Compound	Symmetry	lab value	Functional	Unit-cell parameter a [Å]
γ-CuBr	F-43m	a = 5.691 Å (zincblende)	DFT (LDA)	5.503